MgHgCd2Te4 (Cm) / DFT-HSE06 / density: 5.699 g cm⁻³ / average nearest-neighbor distance: 2.822 angstrom / unit-cell parameter a: 17.10 angstrom / b-axis lattice constant: 4.625 angstrom / cell parameter along the c axis: 7.997 angstrom / angle between the a and c axes of the conventional cell: 117.8 deg
V2Mn3CoSi2 (R3m), Ga_{Co}, 1 in every 4 substituted / SevenNet-l3i5 (machine-learned potential) / substitution energy E_sub: 1.43 eV
Hf (0001)/Pd4S (100) interface / r2SCAN+rVV10 / interface separation energy: 5.12 J m-2 / minimum interfacial distance: 2.57 angstrom / V_CPD: -0.25 eV
NiMnV4O12 (C2) / r2SCAN+U / magnetization: 0.33 T